DFT results

[r²SCAN] gadolinium rhenium silicide (GdRe4Si2) (No. 58): average self-force constant of Gd = 145 N/m, average self-force constant of Re = 298 N/m, average self-force constant of Si = 233 N/m
[r²SCAN] Pd6AuIn intermetallic (No. 187): resistivity–mean free path product along the worst axis = 11.2 ×10⁻¹⁶ Ω m²